Calculated properties

Compound; Symmetry; System; Theory; Remark; Result
orthorhombic RbKFe4S6; Amm2, no. 38; -; r2SCAN; -; "formation energy relative to the convex hull 1 meV atom⁻¹; energy of cohesion 4.08 eV atom⁻¹; D_calc 3.16 g/cm^3"
tetragonal CsRbGeBr4; I4mm, no. 107; -; PBEsol; -; CBM effective mass 0.17 m0
monoclinic Fr2Li3Br5; C2/m, no. 12; -; r2SCAN; -; "D_calc 4.419 g/cm^3; mean distance to the closest neighbouring atom 2.773 Å; lattice parameter along the a axis 16.08 Å; unit-cell parameter b 4.386 Å; c 10.15 Å; lattice angle β of the conventional cell 114.6 degrees"
trigonal Mg4Sb2O9; P-3c1, no. 165; H in an interstitial position (H(i)), in the growth that favours it most; r²SCAN with HSE06 band edges; further charges may be stable; defect formation energy with E_F halfway between the VBM and CBM 0.38 eV
GaAs/In0.5Al0.5As0.5625P0.4375 on GaAs(001); -; -; HSE06+SOC; -; "conduction-band edge of In0.5Al0.5As0.5625P0.4375 above that of GaAs 0.265 eV; valence-band edge of GaAs above that of In0.5Al0.5As0.5625P0.4375 0.342 eV; calculated band gap E_g of GaAs 1.30 eV; calculated band gap E_g of In0.5Al0.5As0.5625P0.4375 1.91 eV"
tetragonal Rh4Co(110) surface; I4/m, no. 87; 4.2 Å film; vdW-DF-C09; -; magnetic moment 0.86 μ_B/atom
K2CdCl2Br2; I4/mmm; -; PET-OMat-S+D3(BJ) (machine-learned potential); -; K_0 22 GPa
monoclinic ZnCrO4; P2/c, no. 13; -; mBJ; -; CBM effective mass 1.68 m0
monoclinic VSb2Se4; C2/m, no. 12; -; r²SCAN+rVV10; -; "mean Bader effective charge Q_B of V 1.21 e; mean Bader effective charge Q_B of Sb 1.01 e; mean Bader effective charge Q_B of Se -0.81 e"
La3MgPt8; R3m; -; r2SCAN; -; "interband ε_2 at 3 eV 15; interband ε_2 at 5 eV 8.9"
film of P42/mnm chromium dioxide (101) on Fm-3m vanadium dihydride (111); -; -; r²SCAN+rVV10; -; "minimum interfacial distance 1.78 Å; CPD 1.41 eV"
monoclinic Pb2(SeO4)F2; C2/c, no. 15; -; r2SCAN; -; "rate of change of the top mode's frequency with pressure 3.2 cm-1/GPa; mode gamma of the highest-energy phonon 0.24; bulk modulus 64 GPa"
K2NdAs5O15; Cc; -; r2SCAN; -; "D_calc 3.87 g/cm^3; decomposition energy ΔE_d (compound minus competing phases) 36 meV atom⁻¹"
orthorhombic Zn2VN3; Cmc21, no. 36; vanadium self-interstitial; r²SCAN with HSE06 band edges; further charges may be stable; "N_unpaired (q = +4) 1; N_unpaired (q = +3) 2; N_unpaired (q = +2) 3"
orthorhombic Rb2AgSb; Cmcm, no. 63; -; r²SCAN+rVV10; without LO-TO splitting; highest phonon wavenumber at q = 0 (without LO–TO splitting) 192 cm^-1
MgZnSe2; I-42d; Zn vacancy, in the growth that favours it most; r²SCAN+rVV10 with HSE06 band edges; further charges may be stable; "charge-state +4 formation energy (E_F at the VB maximum) 2.57 eV; charge-state +3 formation energy (E_F at the VB maximum) 1.85 eV; charge-state +2 formation energy (E_F at the VB maximum) 1.59 eV; charge-state 0 formation energy (E_F at the VB maximum) 2.60 eV; charge-state -1 formation energy (E_F at the VB maximum) 3.07 eV; charge-state -2 formation energy (E_F at the VB maximum) 4.66 eV"